Computed values

[r2SCAN+rVV10 shifted to the HSE06 gap] C₁₉H₁₆N₂O₄ (P1, no. 1): refractive index extrapolated to infinite wavelength = 1.88, high-frequency relative permittivity = 3.55, n(589 nm) = 1.98, long-wavelength birefringence = 0.618, Δn(589 nm) = 0.780, direct absorption onset at α = 1 μm⁻¹ = 3.18 eV
[HSE] ordered Sc₀.₁₂₅Ga₀.₈₇₅N (Cm, no. 8), (001)-oriented surface, outermost layer ScGaN₂, subsurface Ga₂N₂, from the bulk band edges: E_vac − E_VBM = 4.8 eV
[r²SCAN] TiNi3-type Pd₃Th (P6₃/mmc, no. 194): volume = 19 Å^3/atom
[r2SCAN with HSE06 band edges] Mg2Al4Si5O18 (Cccm), Li on Mg's site (remark: further charges may be stable): zero-phonon line for electron capture in charge state 0 = 4.86 eV, relaxation energy E_rel (electron capture, initial charge 0) = 1.47 eV, mean phonon energy of the q → q − 1 electron-capture transition with q = 0 = 83 meV, lower-bound estimate of the Huang–Rhys parameter S for electron trapping in charge state 0 = 17.6, classical barrier for nonradiative electron capture in the 0 charge state = 1.96 eV, peak photon energy emitted if electron capture by the 0 charge state is radiative = 3.39 eV
[r²SCAN] AcCl₂NaO (P4/nmm, no. 129): mean Bader charge on sodium atoms = 0.89 e, mean Bader charge on actinium atoms = 2.26 e, mean Bader charge on oxygen atoms = -1.43 e, mean Bader charge on chlorine atoms = -0.85 e
[HSE] Cd₅Cl₆MgP₂ (P3̄m1, no. 164): computed E_gap = 3.2 eV
[G0W0 from r2SCAN] S₃Sc₃Se (Cm, no. 8), start: r²SCAN: G0W0 electron lifetime at 2 eV = 1.9 fs, mean free path for inelastic scattering of 2 eV electrons at the G0W0 level = 0.3 nm, hot-hole lifetime at 2 eV (G0W0) = 21.4 fs, inelastic mean free path (IMFP) of 2 eV holes from G₀W₀ = 5.5 nm, mean free path for inelastic scattering of 5 eV electrons at the G0W0 level = 0.8 nm
[r²SCAN] glassy Al₂₅Hf₁₂.₅O₆₂.₅, Fᵢ defect, site-averaged, EF at the VBM, chemical potential referenced to molecular F₂ (remark: the same calculation in HSE06 failed its lab check; a learned potential made the glass): defect formation energy E_f in the 0 charge state = -1.47 eV, defect formation energy E_f in the -1 charge state = -1.07 eV
[r²SCAN] ordered In₀.₇₅Ga₀.₂₅N (Cm, no. 8): λ (r2SCAN, 0.05 holes/atom) = 0.12, logarithmic average phonon frequency ω_log at 0.05 holes per atom in r2SCAN = 22.9 meV, anisotropic Tc at a doping of 0.05 holes per atom (r2SCAN) = 0.0 K, SC transition temperature (r2SCAN, hole-doped, 0.05 h⁺/atom) = 0.0 K
[r²SCAN] LiFePt6 (Fm-3m): imaginary dielectric function ε2 (interband only) at 0.5 eV = 57, imaginary dielectric function ε2 (interband only) at 0.75 eV = 51, imaginary dielectric function ε2 (interband only) at 1 eV = 58, imaginary dielectric function ε2 (interband only) at 1.25 eV = 49, imaginary dielectric function ε2 (interband only) at 1.5 eV = 50, imaginary dielectric function ε2 (interband only) at 2 eV = 28
[r²SCAN] AsPd₅ (C2/m, no. 12): C46 = 12.1 GPa
[r²SCAN] Mo₁₅Se₁₉ (P6₃/m, no. 176): Fermi-level density of states = 0.50 per eV per atom
[GGA-PBEsol] ordered Mg₀.₂₅Hg₀.₇₅Te (P4̄3m, no. 215): bulk modulus B0 = 40 GPa
[r²SCAN] AgIn₃Pd₂Y₃ (P6̄2m, no. 189): avg. Bader vol. (Y) = 16.1 Å^3, avg. Bader vol. (Pd) = 26.7 Å^3, avg. Bader vol. (Ag) = 22.6 Å^3, avg. Bader vol. (In) = 25.0 Å^3
[r²SCAN] Cu₃Ni (C2/m, no. 12): energy below which phonons contribute half of the electrical resistivity at 77 K = 19 meV
[r²SCAN] AsBi₂Te (R3̄m, no. 166): enthalpy of formation = 0.0 eV per atom
[HSE] Ni₂S₄Tl₂U (C2/m, no. 12): computed Eg (direct) = 1.48 eV
[r2SCAN+rVV10 with HSE06 band edges] As₄Ca₃In₂ (Pnnm, no. 58), Mg_In defect, in the growth environment that most promotes this defect: formation energy (EF = Eg/2) = 0.04 eV
[r²SCAN] Cu₆GeZn₃ (P2₁/m, no. 11): computed E_gap = 0.0 eV
[r2SCAN+U] Br₆KRbU (P3̄1c, no. 163): avg. Bader vol. (Rb) = 30.6 Å^3, avg. Bader vol. (K) = 22.8 Å^3, avg. Bader vol. (U) = 20.2 Å^3, avg. Bader vol. (Br) = 45.0 Å^3
[r²SCAN] Ag₂AlGaS₄ (I4̄, no. 82): bulk modulus B0 = 69 GPa
[r²SCAN] BaF₁₂Na₄Pd₃ (Im3̄, no. 204): F-site field-gradient asymmetry parameter = 0.04
[r²SCAN] monoclinic Ba₂BiO₆Ta, under uniaxial strain of -2% in the [001] direction: min. optical phonon freq. at Γ (imag. as negative) = 30.56 1/cm, average electronic part of the relative permittivity = 5.127, static refractive index n(0) averaged over directions = 2.264
[r2SCAN+rVV10 with HSE06 band edges] P42/mnm Bi2MgO6(110) on Fm-3m Na2Se(110): valence band offset Ev(film) − Ev(substrate) = -1.48 eV, conduction band offset Ec(film) − Ec(substrate) = -3.36 eV